## R-3m NaInSe2(11-20) with a F-43m LiZnP(110) overlayer, lattice match 2
r2SCAN+rVV10 results
work of separation per unit area: 1.01 J m-2
shortest distance across the interface: 2.57 Å
interface dipole (ID): 0.204 eV

## wurtzite gallium(III) nitride, N_Ga center, in the growth environment that most promotes this defect
r2SCAN with HSE06 band edges results
formation energy (E_F = E_g/2): 8.86 eV

## AgAu2TeSe3I [Cm], +1.5% uniaxial strain parallel to [001]
PET-OMAD-S (machine-learned potential) results
lowest optical phonon frequency at Γ (imaginary shown as negative): 12.85 cm^-1

## potassium monouranate (K2UO4) [I4/mmm]
PBEsol results
static k value: 12.9

## LuHI2 [P6_3/mmc]
r2SCAN+rVV10 shifted to the HSE06 gap results
index of refraction at 589 nm for light polarized perpendicular to the c-axis: 2.46
index of refraction along c at a wavelength of 589 nm: 2.42

## Y2ZnS [Cmcm]
r²SCAN results
maximum ρλ over the transport axes: 30.4 ×10⁻¹⁶ Ω m²

## MgY2Rh3 [P-3m1], Pd_Rh center (next to 4 Mg and 4 Y), on 1 of 18 sublattice sites
vdW-DF2 results
remark: doubtful: it includes the strain energy of another functional's geometry
substitution energy: -0.14 eV

## Sc2PBi [P6_3/mmc], at 2 GPa
r2SCAN+SOC results
electronic DOS in a window of about ±0.2 eV centered on the Fermi energy: 0.474 states/eV per atom

## MgSiAsP [I212121], interstitial N
r2SCAN, against HSE06's band edges results
donor depth below E_c: 1.44 eV
acceptor transition level relative to the valence band maximum: 1.41 eV
deepest defect transition level, from the nearer of the VBM and CBM: 0.48 eV

## Ca2RhSnGe [C2/m]
r²SCAN results
imaginary part of the interband dielectric function at 0.5 eV: 22
imaginary part of the interband dielectric function at 0.75 eV: 26
imaginary part of the interband dielectric function at 1 eV: 17
imaginary part of the interband dielectric function at 1.25 eV: 14
imaginary part of the interband dielectric function at 1.5 eV: 16
imaginary part of the interband dielectric function at 2 eV: 18

## PbAg2S2 [P-3m1]
r²SCAN results
calculated density: 7.268 g/cc
average nearest-neighbour interatomic distance: 2.721 Å
lattice parameter along the a axis: 4.259 Å
lattice constant c: 7.083 Å
average of the 6 shortest interatomic distances from the Pb site: 2.990 Å

## NiSn [P6_3/mmc]
r²SCAN results
heat of formation: -0.21 eV/atom
expt.: NiSn (phase not stated): formation enthalpy -62.7 kJ/mol (298 K)